Calculated properties

Q: What does HSE06 give for Al$_{2}$Ni$_{4}$HfSc (P-6m2, #187)?
A: The cell volume per atom is 14.3 Å³ per atom.

Task: estimate the r2SCAN+rVV10 result for amorphous aluminum silicon hafnium zirconium oxynitride (Si/(Al+Si+Hf+Zr) = 0.31, Hf/(Al+Si+Hf+Zr) = 0.21, Zr/(Al+Si+Hf+Zr) = 0.09, N/(N+O) = 0.44) (remark: a learned potential made the glass).
Answer: mean Born charge of Al 2.85 e, mean Born charge of Hf 4.46 e, mean Born charge of N -2.54 e, mean Born charge of O -2.17 e, mean Born charge of Si 3.22 e and mean Born charge of Zr 4.46 e

Task: estimate the r2SCAN+D4 result for a neutral tellurium vacancy in AlGeTe (R-3m, #166).
Answer: net magnetic moment of the vacancy supercell relative to the pristine supercell 0.00 Bohr magnetons

Task: estimate the PBEsol result for Al$_{4}$NbTi (F-43m, #216) (lattice parameters set to LuNbAl$_{4}$ values).
Answer: minimum optical phonon frequency ω$_{min}$ at the Γ point (imaginary modes negative) 88.35 cm^-1